WMo₈ (I4/mmm) by Eliashberg theory (on r2SCAN's linear response, with PBEsol's spin-orbit correction) → Sommerfeld coefficient γ (r2SCAN, SOC-corrected where applicable) 15.26 mJ/(mol K²), Tc (anisotropic Eliashberg, r2SCAN, any SOC correction included) 0.5 K, total EPC strength 0.39, isotropic Eliashberg Tc 0.4 K, defect-free London length λL calculated with r2SCAN, including the spin-orbit correction if any 30 nm, ξ_clean (r²SCAN, incl. spin-orbit coupling correction, if any) 2190 nm
Ti₄Al₅ (I4/mmm) by r2SCAN with the coupling to phonons → Sommerfeld coefficient γ (r2SCAN, SOC-corrected where applicable) 24.81 mJ/(mol K²)
Y₂ZrPd₃Al₃ (Amm2) by r2SCAN with the coupling to phonons → Sommerfeld coefficient γ (r2SCAN, SOC-corrected where applicable) 21.74 mJ/(mol K²)
Y₂AlS (Cmcm) by r2SCAN with the coupling to phonons → Sommerfeld coefficient γ (r2SCAN, SOC-corrected where applicable) 7.16 mJ/(mol K²)
Zr₃AlN (Cmcm) by r2SCAN with the coupling to phonons → Sommerfeld coefficient γ (r2SCAN, SOC-corrected where applicable) 8.50 mJ/(mol K²)
YSc₂S₃ (P-3m1) by r2SCAN with the coupling to phonons → Sommerfeld coefficient γ (r2SCAN, SOC-corrected where applicable) 12.74 mJ/(mol K²)